First-principles data

With HSE06+D3, we obtain for a sheet of ZrTeS4 in C2/m (5 layers) a theoretical energy gap of 1.56 eV.
Calculations on FeInF₆ in R-3, no. 148 (at 300 kelvin) with r2SCAN+U yield an a-axis κph within one 100 nm crystallite of 3.6 W/(m·K), a lattice thermal conductivity along the b axis within a single 100 nm grain of 3.6 W/(m·K) and an intragranular κ_lat along the c axis (grain size 100 nm) of 4.8 W/(m·K).
With r2SCAN+SOC, we obtain for Ir₃Au in R-3m, no. 166 (under biaxial strain of +2% in the (0001) plane) a mean density of states in a window of roughly ±0.2 eV centred on EF of 0.916 states/eV per atom and an average band velocity magnitude at EF of 4.765 10⁵ m/s.
Calculations on amorphous SiC₀.₆₆₇ (mass density 2.417 g cm⁻³) with r2SCAN+rVV10 (remark: a learned potential made the glass) yield a P of -7.6 GPa.
Calculations on a (100)-oriented SrPdIn₄ surface in P2₁/m, no. 11 (4.4 Å thick film) with r2SCAN yield a mean density of states in a window of roughly ±0.2 eV centred on EF of 0.594 states/eV per atom.
Calculations on Ta₂NbW in P4/mmm, no. 123 with r2SCAN yield a real part of the dielectric function at 633 nm of -2.5 and an absorptive part ε2 of the complex permittivity for 633 nm light of 16.
Calculations on Sr2MgCrN4 in Pmmn with r2SCAN + SOC (remark: The undoped crystal's own electrons and holes change the coefficient by 10 μV/K or more up to 10¹⁸ per cm³ at 900 K, and the second set's often at heavier doping and lower temperature too. Those values hang on the gap, and on giving electrons and holes the same relaxation time. r2SCAN usually makes a gap too narrow. HSE06 gives these bands a gap of 1.97 eV) yield a σaa/τ at zero doping and T = 600 K of 9.2e-05 ×10¹⁸ per Ω m s, a σaa/τ at zero doping and T = 900 K of 0.0085 ×10¹⁸ per Ω m s, a σb/τ (undoped, 600 K) of 0.00011 ×10¹⁸ per Ω m s, a σb/τ (undoped, 900 K) of 0.0094 ×10¹⁸ per Ω m s, a σcc/τ at zero doping and T = 600 K of 3.2e-05 ×10¹⁸ per Ω m s and a σcc/τ at zero doping and T = 900 K of 0.0024 ×10¹⁸ per Ω m s.
With r2SCAN, we obtain for Ba2In4Sn3Ge in P-4m2 an electronic density of states at the Fermi level N(EF) of 0.34 per eV per atom.